Computed values

Ga4PNAs2 (Pm); GFN1-xTB (tight binding); unit cell volume 166.1 Å³; number of atoms in the cell 8; volume per atom 20.77 Å³
LaTh2As3Te (P2_12_12_1); r²SCAN+rVV10; unit cell volume (Z = 4) 750.7 Å³
Pb4TeF6 (R-3m); r²SCAN+rVV10; unit cell volume (hexagonal axes, 33 atoms) 661.6 Å³
natisite-type Li2VSiO5; DFT-PBE; unit cell volume 190.1 Å³; number of atoms in the cell 18
Li2SnF6 (P-31m); RPBE; unit cell volume (Z = 1) 110.5 Å³
vacancy-ordered double perovskite Cs2PtCl6 (Fm-3m); DFT-PBEsol; unit cell volume (Z = 4) 1060 Å³
CrS2 (I-42d); DFT (LDA); unit cell volume 229.5 Å³; number of atoms in the cell 12
Na3RuCl7 (Cm); r²SCAN+rVV10; unit cell volume (22 atoms) 592.7 Å³
GaAlBN3 (P3m1); SevenNet-l3i5 (machine-learned potential); unit cell volume (6 atoms) 56.43 Å³
Tl2HgS4 (Pnma); r²SCAN+rVV10; unit cell volume (Z = 4) 695.8 Å³; volume per atom 24.85 Å³
InGaAlP3 (P3m1); DFT-PBEsol; unit cell volume 131.5 Å³; number of formula units Z 1
Mo2SSe2Te (P3m1); r²SCAN+D3(BJ); unit cell volume (12 atoms) 250.8 Å³
AgCuCdSnSe4 (I-4); DFT-r2SCAN; unit cell volume 419.2 Å³; number of formula units Z 2; volume per atom 26.20 Å³
Mg5TeSe3S (R-3m); DFT-r2SCAN; unit cell volume (hexagonal axes) 2521 Å³; number of formula units Z 12; volume per atom 21.01 Å³
ZrSi3C4 (P-4m2); DFT-PBEsol; unit cell volume 93.39 Å³; number of atoms in the cell 8
TaNbV2O10 (Pm); DFT-PBE; unit cell volume 225.6 Å³; number of formula units Z 1
AlBNP (P3m1); DFT-PBEsol; unit cell volume (4 atoms) 45.73 Å³
MnFe3 (R-3m); MACE-MPA-0 (machine-learned potential); unit cell volume (hexagonal axes, 12 atoms) 137.2 Å³
AgNiCu2Al4 (Pmmm); DFT-PBE; unit cell volume 111.1 Å³; number of formula units Z 1
BaSrScBiO6 (R3); DFT-PBEsol; unit cell volume (hexagonal axes) 425.8 Å³; number of atoms in the cell 30; volume per atom 14.19 Å³
Li2BaSiSe4 (I-42m); SG4; unit cell volume 388.0 Å³; number of atoms in the cell 16; volume per atom 24.25 Å³
LaScNiCu (Amm2); DFT-PBEsol; unit cell volume (Z = 2) 157.7 Å³
zinc-blende BAs; r²SCAN+rVV10; unit cell volume (Z = 4) 108.9 Å³; volume per atom 13.61 Å³
Cd2SnSiSb4 (I-4); DFT-r2SCAN; unit cell volume (16 atoms) 521.8 Å³